r2SCAN+rVV10 run on ZrOTe (P4/nmm) finished: high-frequency edge of the phonon DOS = 605 cm-1, highest zone-center longitudinal optical phonon frequency = 604 cm-1, arithmetic mean of the phonon frequencies = 245 cm-1, equivalent Debye temperature for the first phonon frequency moment = 470 K, maximum phonon gap = 21 cm-1, zero-point energy = 45.6 meV per atom
r2SCAN+rVV10 run on SiC6N4H8F6 (Cmmm, #65) finished: electron effective mass = 4.30 m_e
r2SCAN+rVV10 run on P41212 SiO2(001) on Ia-3 Sc2O3(100), fit 2 finished: shortest nearest-neighbour distance across the interface = 1.62 Å
r2SCAN run on LuOsH5 (Cmcm) finished: E_coh with spin-orbit coupling = 3.82 eV per atom
r2SCAN run on Bi2Pt3S2 (I213, #199) (remark: without LO-TO splitting) finished: maximum zone-center phonon frequency (no LO-TO splitting) = 352 cm-1
r2SCAN+SOC run on TiTl2O3 (Pnma, #62), electrons as charge carriers finished: Seebeck coefficient at 300 K and a carrier concentration of 1e+18 cm⁻³ = -395 μV/K, Seebeck coefficient at 300 K and a carrier concentration of 1e+19 cm⁻³ = -206 μV/K, Seebeck coefficient at 300 K and a carrier concentration of 1e+20 cm⁻³ = -70 μV/K, Seebeck coefficient at 300 K and a carrier concentration of 1e+21 cm⁻³ = -34 μV/K
r2SCAN run on Nb2YSi2 (I4/mmm, #139) finished: bare Drude plasma energy = 4.08 eV, smallest eigenvalue of the unscreened plasma frequency tensor = 2.70 eV, lowest plasmon excitation energy = 17.74 eV, solar energy absorption of an opaque layer = 46 %, fraction of daylight transmitted by a 10-nm-thick film = 19 %, width of the hyperbolic region = 0.00 eV
r2SCAN+U run on CoZnCa4Si4O14 (P-4, #81) finished: electric field gradient V_zz at Ca = -2.85 ×10²¹ V/m², EFG asymmetry (Ca) = 0.46, size of the Ca NMR quadrupolar coupling C_Q = 2.81 MHz, position of the highest-frequency peak in the calcium NQR spectrum = 0.590 MHz, electric field gradient V_zz at Zn = 1.14 ×10²¹ V/m², EFG asymmetry (Zn) = 0.00
r2SCAN+U run on Sc2NiB4O10 (P21/c, #14) finished: pressure coefficient of the band gap dE_g/dP = 7.1 meV/GPa, calculated ∂E_g/∂(ln V) = -1.47 eV, calculated logarithmic volume derivative of the minimum direct bandgap = -1.82 eV, volume dependence of the magnetic moment, ∂ln m/∂ln V = -0.03, bulk modulus of elasticity = 209 GPa
r2SCAN run on Rh5Ti4Sc (P4/mmm, #123) finished: interband part of Im ε(ω) at a photon energy of 0.5 eV = 67, interband part of Im ε(ω) at a photon energy of 0.75 eV = 31, interband part of Im ε(ω) at a photon energy of 1 eV = 26, interband part of Im ε(ω) at a photon energy of 1.25 eV = 24, interband part of Im ε(ω) at a photon energy of 1.5 eV = 21, interband part of Im ε(ω) at a photon energy of 2 eV = 15
HSE06 run on CuIn0.375B0.625S2 (I-42d, #122), random solid solution finished: bandgap calculated with spin–orbit coupling (SOC) = 2.47 eV
r2SCAN run on C-type Pm2O3, 600 K finished: phonon thermal conductivity = 5.1 W/(m K), κ_L (isotopically pure) = 5.1 W/(m K), lattice thermal conductivity at a crystallite size of 100 nm = 3.3 W/(m K), lattice component of thermal diffusivity = 2.2 mm²/s, isochoric volumetric heat capacity = 2.35 MJ/(m³ K), anharmonic linewidth/frequency (heat-capacity-weighted, %) = 3.6
HSE06 run on Zr4MnRh3 (P4/mmm), (110) surface, 9.1 Å film (remark: doubtful: it includes the strain energy of another functional's geometry) finished: surface formation energy = 1.81 J/m2
r2SCAN run on RuCdRa2O6 (Fm-3m, #225) (remark: With all its spins parallel, the crystal lies 3.7 meV per spin above this order in r2SCAN, which is far more than in the model. So its spins don't follow the model, and none of these values can be relied on) finished: Curie–Weiss temperature = 79 K
r2SCAN run on Ba3MgIr2O9 (P-3m1) finished: shear modulus = 82.9 GPa, Young's modulus (Y) = 210 GPa, Poisson ratio (ν) = 0.27, D_calc = 8.12 g/cm^3, bulk modulus of elasticity = 150 GPa, elastic anisotropy (universal index) = 0.07
r2SCAN+U run on monoclinic FeCaO3 finished: partial DOS of Ca 3d states at E_F per eV and Ca atom = 0.002, partial DOS of Fe 3d states at E_F per eV and Fe atom = 0.062, partial DOS of O 2p states at E_F per eV and O atom = 0.072